Simulation summary

When substitutional magnesium on the gallium site in hexagonal gallium sesquisulfide (site 6a at 0.01 0.33 0) is calculated with r²SCAN with HSE06 band edges, the luminescence band width at room temperature for capture of an electron by the defect with charge 0 is 0.43 eV.
When substitutional ruthenium on the zirconium site in zirconium dioxide (ZrO2) (P4_2/nmc, no. 137) is calculated with r²SCAN with HSE06 band edges (remark: further charges may be stable), the photoluminescence linewidth at room temperature for recombination of a valence-band hole with the defect in charge state -1 is 0.68 eV.
We ran r²SCAN+rVV10 with HSE06 band edges on substitutional nitrogen on the sulfur site in platinum(IV) sulfide (PtS2) (R-3m, no. 166) and found that its photoluminescence linewidth at room temperature for recombination of a valence-band hole with the defect in charge state -1 is 0.32 eV.
When substitutional beryllium on the boron site in CuBO2 (I-42d, no. 122) is calculated with r²SCAN with HSE06 band edges (remark: further charges may be stable; Its formation energy is below zero at every Fermi level, so either the crystal takes up this defect in bulk, or a competing phase that would limit it isn't listed), the luminescence band width at room temperature for capture of an electron by the defect with charge 0 is 0.59 eV.
We ran r²SCAN with HSE06 band edges on C on P's site in MgP2 (P43212) (site 8b at 0.02 0.02 0.63) and found that its luminescence band width at room temperature for capture of an electron by the defect with charge 0 is 0.34 eV.
We ran r²SCAN with HSE06 band edges on interstitial iron in gallium(III) arsenide (GaAs) and found that its photoluminescence linewidth at room temperature for recombination of a valence-band hole with the defect in charge state 0 is 0.23 eV.
We ran r²SCAN with HSE06 band edges on a missing sulfur atom in wurtzite zinc sulphide (P6_3mc, no. 186) (remark: further charges may be stable) and found that its photoluminescence linewidth at room temperature for recombination of a valence-band hole with the defect in charge state +1 is 0.58 eV.
When substitutional arsenic on the sulfur site in strontium trisulfide (SrS3) (P-42_1m, no. 113) (site 2c at 0 0.5 0.19) is calculated with r²SCAN with HSE06 band edges (remark: further charges may be stable), the photoluminescence linewidth at room temperature for recombination of a valence-band hole with the defect in charge state -1 is 0.38 eV.
When a strontium-on-indium antisite defect in Sr2In2O5 (C2/m, no. 12) is calculated with r²SCAN with HSE06 band edges (remark: further charges may be stable), the luminescence band width at room temperature for capture of an electron by the defect with charge 0 is 0.64 eV.
We ran r²SCAN with HSE06 band edges on the sulfur self-interstitial in hawleyite (cadmium sulphide) and found that its luminescence band width at room temperature for capture of an electron by the defect with charge +1 is 0.38 eV.
When Si on N's site in chalcopyrite BeSiN2 (I-42d) is calculated with r²SCAN with HSE06 band edges, the photoluminescence linewidth at room temperature for recombination of a valence-band hole with the defect in charge state -1 is 0.60 eV.
We ran r²SCAN with HSE06 band edges on N on O's site in ZnAlON (Pmc21) and found that its luminescence band width at room temperature for capture of an electron by the defect with charge 0 is 0.45 eV.
We ran r²SCAN with HSE06 band edges on a missing barium atom in BaSr2AlO4F (I4/mcm, no. 140) and found that its luminescence band width at room temperature for capture of an electron by the defect with charge -1 is 0.70 eV.
We ran r²SCAN with HSE06 band edges on interstitial H in SrO2 (Pnma) (remark: further charges may be stable) and found that its luminescence band width at room temperature for capture of an electron by the defect with charge 0 is 0.87 eV.
When a missing cadmium atom in Cd2SnGeP4 (I-4, no. 82) (site 2c at 0 0.5 0.25) is calculated with r²SCAN with HSE06 band edges (remark: further charges may be stable), the luminescence band width at room temperature for capture of an electron by the defect with charge +1 is 0.26 eV.
We ran r²SCAN with HSE06 band edges on interstitial hydrogen in Ba2SrTeO6 (R-3, no. 148) and found that its photoluminescence linewidth at room temperature for recombination of a valence-band hole with the defect in charge state -1 is 0.72 eV.